Simulation summary

hexagonal Ba$_{2}$Ir$_{12}$Si$_{7}$ (space group P$\bar{6}$, #174)
functional: r²SCAN
density of states at the Fermi energy: 0.42 per eV per atom

monoclinic BiGeTe$_{3}$ (space group P2$_{1}$/m, #11)
functional: r²SCAN+rVV10
density of states at the Fermi energy: 0.32 per eV per atom

Ti2CoNiPt2Al2 (space group P-4m2)
functional: r²SCAN
density of states at the Fermi energy: 0.45 per eV per atom

orthorhombic CuPdRhSc (space group Pmmm, #47)
functional: r²SCAN
density of states at the Fermi energy: 0.46 per eV per atom

orthorhombic Cu$_{4}$LaSr (space group Pmmm, #47)
functional: r²SCAN
density of states at the Fermi energy: 0.65 per eV per atom

rhombohedral BaIrSb$_{2}$ (space group R$\bar{3}$m, #166)
functional: r²SCAN+rVV10
density of states at the Fermi energy: 0.33 per eV per atom

orthorhombic AgNi$_{2}$Y$_{6}$ (space group Immm, #71)
functional: r²SCAN
density of states at the Fermi energy: 1.06 per eV per atom

tetragonal BiN$_{2}$Th$_{2}$ (space group I4/mmm, #139)
functional: r²SCAN
density of states at the Fermi energy: 0.16 per eV per atom

tetragonal AsPd$_{8}$Y$_{2}$ (space group P4/mmm, #123)
functional: r²SCAN
density of states at the Fermi energy: 0.21 per eV per atom

orthorhombic Pd$_{6}$PtZn$_{5}$ (space group Immm, #71)
functional: r²SCAN
density of states at the Fermi energy: 0.28 per eV per atom

tetragonal Ni$_{15}$PdZn$_{4}$ (space group P4/mmm, #123)
functional: r²SCAN
density of states at the Fermi energy: 0.82 per eV per atom

rhombohedral C$_{3}$OY$_{8}$ (space group R$\bar{3}$m, #166)
functional: r²SCAN+rVV10
density of states at the Fermi energy: 0.57 per eV per atom

BaIr2Cu (space group R3m)
functional: r²SCAN
density of states at the Fermi energy: 0.49 per eV per atom

monoclinic Br$_{3}$Cu$_{2}$Se (space group C2/m, #12)
functional: r²SCAN+rVV10
density of states at the Fermi energy: 0.43 per eV per atom

tetragonal CrW$_{4}$ (space group I4/m, #87)
functional: r²SCAN
density of states at the Fermi energy: 0.46 per eV per atom

tetragonal AgAu$_{2}$Y$_{3}$ (space group P4/mmm, #123)
functional: r²SCAN
density of states at the Fermi energy: 0.53 per eV per atom